DFT results

| Formula | Symmetry | System | Theory | Remark | Static dielectric constant | lab value |
|---|---|---|---|---|---|---|
| CdReCO6 | P-1, triclinic | - | r2SCAN | - | 5.8 | - |
| NaAs4O6Br | C2/m, monoclinic | - | r2SCAN+rVV10 | - | 14.2 | - |
| NaAlSe2 | I4/mcm, tetragonal | - | r2SCAN+rVV10 | - | 11.6 | - |
| TlAgTiTe3 | P21/m, monoclinic | - | r2SCAN | - | 43.1 | - |
| ScInAl2N4 | I-4, tetragonal | - | PBEsol | - | 10.8 | - |
| AlBN2 | Pmc21, orthorhombic | +3% uniaxial deformation along [100] | PBEsol | - | 12.4 | - |
| ZnInGaSe4 | I-4, tetragonal | - | PBEsol | doubtful | 11.6 | - |
| NaNbMoO6 | Cm, monoclinic | - | r2SCAN | - | 22.6 | - |
| NaInTe2 | R-3m, rhombohedral | - | r2SCAN+rVV10 | - | 19.8 | - |
| Zn4SiGe3N8 | P1, triclinic | - | r2SCAN | - | 9.5 | - |
| NaSi2N3 | Cmc21 | - | r2SCAN | - | 8.0 | - |
| BeB2Te4 | I-4 | - | r2SCAN+rVV10 | - | 10.1 | - |
| Ca2SnGeTe4 | Cm, monoclinic | - | r2SCAN | - | 33.0 | - |
| Li2CdGeO4 | Pmn21 | - | r2SCAN | - | 7.2 | - |
| Ba2TiSnO6 | Fm-3m | - | PBEsol | - | 30.2 | - |
| silver iodide (AgI) | P3m1, trigonal | - | r2SCAN | - | 10.8 | AgI (sphalerite, F-43m): static permittivity 10 |